Formula  Space group  Functional  Magnetic moment [μB/formula unit]
LaRhGe2  Cmcm  r²SCAN  0.00